DFT results

HSE06+SOC predicts that electrons in CaAgSeF (P4/nmm) has a 300 K Seebeck coefficient when doped to 1e+18 carriers per cubic centimeter of -336 μV/K, a 300 K Seebeck coefficient when doped to 1e+19 carriers per cubic centimeter of -155 μV/K and a 300 K Seebeck coefficient when doped to 1e+20 carriers per cubic centimeter of -44 μV/K.
HSE06+SOC gives electrons in AlSiTe (R-3m) a 300 K Seebeck coefficient when doped to 1e+18 carriers per cubic centimeter of -588 μV/K, a 300 K Seebeck coefficient when doped to 1e+19 carriers per cubic centimeter of -390 μV/K, a 300 K Seebeck coefficient when doped to 1e+20 carriers per cubic centimeter of -196 μV/K and a 300 K Seebeck coefficient when doped to 1e+21 carriers per cubic centimeter of -67 μV/K.
r2SCAN+SOC predicts that electrons in CaCdPb (P-62m) (remark: The undoped crystal's own electrons and holes change the coefficient by 10 μV/K or more up to 10²¹ per cm³ at 300 K, up to 10²¹ at 600 K and up to 10²¹ at 900 K, and the second set's often at heavier doping and lower temperature too. Those values hang on the overlap, and on giving electrons and holes the same relaxation time. r2SCAN can close a real gap. HSE06 gives these bands no gap) has a 300 K Seebeck coefficient when doped to 1e+18 carriers per cubic centimeter of -28 μV/K, a 300 K Seebeck coefficient when doped to 1e+19 carriers per cubic centimeter of -28 μV/K, a 300 K Seebeck coefficient when doped to 1e+20 carriers per cubic centimeter of -26 μV/K and a 300 K Seebeck coefficient when doped to 1e+21 carriers per cubic centimeter of -14 μV/K.
HSE06+SOC gives free holes in ordered W0.75Mo0.25Se2 (No. 187) a 300 K Seebeck coefficient when doped to 1e+18 carriers per cubic centimeter of 520 μV/K, a 300 K Seebeck coefficient when doped to 1e+19 carriers per cubic centimeter of 326 μV/K, a 300 K Seebeck coefficient when doped to 1e+20 carriers per cubic centimeter of 156 μV/K and a 300 K Seebeck coefficient when doped to 1e+21 carriers per cubic centimeter of 29 μV/K.
HSE06+SOC gives n-type carriers in laurionite-type Pb(OH)I a 300 K Seebeck coefficient when doped to 1e+18 carriers per cubic centimeter of -583 μV/K, a 300 K Seebeck coefficient when doped to 1e+19 carriers per cubic centimeter of -386 μV/K, a 300 K Seebeck coefficient when doped to 1e+20 carriers per cubic centimeter of -202 μV/K and a 300 K Seebeck coefficient when doped to 1e+21 carriers per cubic centimeter of -63 μV/K.
HSE06+SOC predicts that free holes in NaLa(SO4)2 (No. 2) (remark: The holes are so heavy that they may hop rather than move in bands, which the calculation assumes) has a 300 K Seebeck coefficient when doped to 1e+18 carriers per cubic centimeter of 723 μV/K, a 300 K Seebeck coefficient when doped to 1e+19 carriers per cubic centimeter of 525 μV/K, a 300 K Seebeck coefficient when doped to 1e+20 carriers per cubic centimeter of 326 μV/K and a 300 K Seebeck coefficient when doped to 1e+21 carriers per cubic centimeter of 129 μV/K.
HSE06+SOC gives holes in K2S3 (Cmc21) a 300 K Seebeck coefficient when doped to 1e+18 carriers per cubic centimeter of 696 μV/K, a 300 K Seebeck coefficient when doped to 1e+19 carriers per cubic centimeter of 498 μV/K, a 300 K Seebeck coefficient when doped to 1e+20 carriers per cubic centimeter of 300 μV/K and a 300 K Seebeck coefficient when doped to 1e+21 carriers per cubic centimeter of 111 μV/K.
HSE06+SOC gives free holes in Na4MgSi2Se6 (No. 5) a 300 K Seebeck coefficient when doped to 1e+18 carriers per cubic centimeter of 645 μV/K, a 300 K Seebeck coefficient when doped to 1e+19 carriers per cubic centimeter of 447 μV/K, a 300 K Seebeck coefficient when doped to 1e+20 carriers per cubic centimeter of 256 μV/K and a 300 K Seebeck coefficient when doped to 1e+21 carriers per cubic centimeter of 97 μV/K.